Simulation summary

Cd4Si3GeP4As4 (P1) by LAK (remark: doubtful: it includes the strain energy of another functional's geometry) -> enthalpy of mixing ΔH_mix from the Cc end members CdSiPAs and CdGePAs 1.003 meV atom⁻¹